DFT results

Formula & Space group & Method & Remark & Result \\
\hline
Al2VCl8 & C2/c & r²SCAN+U+rVV10 & - & stiffness matrix element C46 -3.6 GPa \\
Cu2AsS3 & Cc & r2SCAN & - & stiffness matrix element C11 112 GPa; stiffness matrix element C12 43.6 GPa; stiffness matrix element C13 32.4 GPa; stiffness matrix element C22 105 GPa; stiffness matrix element C23 48.3 GPa; stiffness matrix element C33 84.7 GPa \\
Sb3AsSe6 & P21/m & r²SCAN+rVV10 & elastically unstable & stiffness matrix element C44 0.7 GPa; stiffness matrix element C55 12.9 GPa; stiffness matrix element C66 20.2 GPa; stiffness matrix element C15 8.1 GPa; stiffness matrix element C25 3.8 GPa; stiffness matrix element C35 -3.8 GPa \\
ordered FeAs1.5P0.5 & Pm & r2SCAN & - & stiffness matrix element C44 92.0 GPa; stiffness matrix element C55 173 GPa; stiffness matrix element C66 163 GPa; stiffness matrix element C15 -0.6 GPa; stiffness matrix element C25 -1.6 GPa; stiffness matrix element C35 -5.8 GPa \\
Sc6MgAg5 & Immm & r2SCAN & - & stiffness matrix element C11 138 GPa; stiffness matrix element C12 66.3 GPa; stiffness matrix element C13 39.8 GPa; stiffness matrix element C22 106 GPa; stiffness matrix element C23 68.1 GPa; stiffness matrix element C33 135 GPa \\
NaVSi2O6 pyroxene & - & r²SCAN+U & - & stiffness matrix element C44 69.4 GPa; stiffness matrix element C55 52.1 GPa; stiffness matrix element C66 99.4 GPa; stiffness matrix element C15 12.4 GPa; stiffness matrix element C25 15.1 GPa; stiffness matrix element C35 15.7 GPa \\
Ca3Mo2O7 & Cc & r²SCAN+U & - & stiffness matrix element C11 260 GPa; stiffness matrix element C12 102 GPa; stiffness matrix element C13 103 GPa; stiffness matrix element C22 214 GPa; stiffness matrix element C23 140 GPa; stiffness matrix element C33 237 GPa \\
La2AuInTe5 & Cmc21 & r²SCAN+rVV10 & - & stiffness matrix element C11 92.0 GPa; stiffness matrix element C12 38.8 GPa; stiffness matrix element C13 34.2 GPa; stiffness matrix element C22 72.6 GPa; stiffness matrix element C23 29.8 GPa; stiffness matrix element C33 76.7 GPa \\